When Na2Ni(C5O5)2·6H2O (P-1) is calculated with r2SCAN+U+rVV10 shifted to the HSE06 gap, the long-wavelength limit of the optical refractive index n_∞ is 1.90, the optical dielectric constant is 3.61, the real refractive index (589 nm) is 2.16, the Δn(λ → ∞) is 0.639, the birefringence value (Δn) at λ = 589 nm is 0.978 and the direct-transition absorption onset at α = 1 × 10⁴ cm⁻¹ is 2.72 eV. When GaSiSbSe (R3m) is calculated with r2SCAN+rVV10, the energy of exfoliation is 15.6 meV Å⁻². We ran r2SCAN+rVV10 on AcNaK2Cl6 (P2_1/c) and found that its mean Bader effective charge Q_B of K is 0.87 e, its mean Bader effective charge Q_B of Na is 0.89 e, its mean Bader effective charge Q_B of Ac is 2.25 e and its mean Bader effective charge Q_B of Cl is -0.81 e. When Se vacancy in Ag2CdSiSe4 (I-42m) is calculated with r2SCAN+rVV10 with HSE06 band edges, the (0/2+) level relative to the valence band maximum is 0.19 eV, the (0/2+) level's depth below the conduction band minimum is 1.21 eV, the acceptor ionization energy (−/0) is 1.04 eV and the (−/0) level's depth below the conduction band minimum is 0.36 eV. We ran fully quasi-harmonic phonons in HSE06 (with r2SCAN's k-mesh correction) on Zr2HfC3 (Immm) and found that its HSE06 fully quasi-harmonic mean linear CTE at 300 K is 5.9 10⁻⁶/K. When CuNb2Sb3 (P-4m2) is calculated with DFT (LDA), the ΔE_f is -0.23 eV/atom. When In2AlP3 (Imm2) (on the lattice of In2AlAs3) is calculated with DFT-r2SCAN, the CBM effective mass is 0.09 m_e. When Fe2Zr3Sc2 (C2/m) is calculated with DFT-r2SCAN, the average Fe spin magnetic moment within the atomic sphere is 1.56 μB. When ZnRu4P2 (Pnma) is calculated with DFT-r2SCAN, the density ρ is 9.47 g cm⁻³, the energy above the lowest-energy combination of other phases is -10 meV atom⁻¹, the cohesive energy is 5.23 eV/atom and the density of states at the Fermi level is 0.17 per eV per atom. We ran DFT-r2SCAN on a chemically disordered alloy of YxCa1−xB6 (x = 0.75) (Pm-3m) and found that its mixing enthalpy ΔH_mix is -6.5 meV atom⁻¹, its ΔH_mix/[x(1 − x)] is -0.242 eV per shared site, its density ρ is 3.41 g cm⁻³ and its excess volume relative to Vegard's law is -0.2 %. When CoSrP (P2_13) is calculated with DFT-HSE06, the computed band-gap energy is 0.00 eV. When alpha-BaZn2As2 (Pnma) is calculated with r2SCAN shifted to the HSE06 gap, the computed absorption threshold measured from the band-gap energy is 0.66 eV, the direct-transition absorption onset at α = 10 × 10⁴ cm⁻¹ is 1.93 eV, the α_dir(589 nm) is 14 per μm and the ideal solar cell efficiency η (thickness L = 0.5 μm, direct absorption) is 14.9 %. When eta-Ni3Ti (P6_3/mmc) is calculated with HSEsol, the K_0 is 232 GPa. We ran DFT-r2SCAN on Sc2CO (C2/c) and found that its atomic volume is 11.9 Å3/atom. When Sn2Rh (Cmce) (T = 600 K) is calculated with DFT-r2SCAN (remark: metallic, and in good metals electrons carry most of the heat; the lattice part leaves out scattering by electrons, so may be too high), the lattice heat conductivity is 1.9 W/(m·K), the k_L (no isotope scattering) is 1.9 W/(m·K), the lattice thermal conductivity at a grain size of 100 nm is 1.5 W/(m·K), the lattice contribution to the thermal diffusivity is 0.96 mm²/s, the isochoric heat capacity per unit volume is 2.00 MJ/(m³ K) and the heat-capacity-weighted anharmonic phonon linewidth as a percentage of frequency is 3.9. We ran DFT-r2SCAN on Pt2CoNb (Pmmn) and found that its distance between the nearest niobium and platinum atoms is 2.69 Å and its distance between the nearest cobalt and platinum atoms is 2.70 Å. We ran r2SCAN + SOC on electrons in BiTiNbO6 (P1) and found that its S (300 K, doping 1e+18 cm⁻³) is -550 μV K⁻¹, its S (300 K, doping 1e+19 cm⁻³) is -355 μV K⁻¹, its S (300 K, doping 1e+20 cm⁻³) is -184 μV K⁻¹ and its S (300 K, doping 1e+21 cm⁻³) is -78 μV K⁻¹. We ran DFT-r2SCAN on BiMgS2Br (C2/m) and found that its energy above the ground-state hull is 0.0 meV atom⁻¹, its cohesive energy is 3.33 eV/atom, its density ρ is 5.20 g cm⁻³ and its formation energy E_f calculated with spin–orbit coupling (SOC) is -1.025 eV/atom. When InSbF6 (R-3) is calculated with rSCAN, the hole effective mass m_h* harmonically averaged over directions is 3.584 m_e. We ran DFT (LDA) on IrAl3 (P63/mmc) and found that its ΔE_f is -0.67 eV/atom. We ran MACE-MPA-0 (machine-learned potential) on MgHg2Te3 (I4/mmm) and found that its lowest zone-center optical phonon frequency (negative if imaginary) is 20.61 cm⁻¹. When AsTeSe (C2/m) is calculated with r2SCAN+rVV10, the mean Bader atomic volume of arsenic is 21.2 Å3, the mean Bader atomic volume of tellurium is 34.9 Å3 and the mean Bader atomic volume of selenium is 28.6 Å3. When a-Ge0.41Sb0.25Se0.34 is calculated with r2SCAN with HSE06's shift (remark: a learned potential made the glass), the optical constant n at 1550 nm is 4.436. When La(SH)3 (P63/m) is calculated with DFT-r2SCAN, the electron eff. mass (ab plane) is 1.2 m_e and the conduction-band effective mass along c is 1.2 m_e.